Simulation summary

## HfIr2Si2 (I4/mmm)
HSE06 results
volume of the unit cell (10 atoms): 152.3 Å³
volume per atom: 15.23 Å³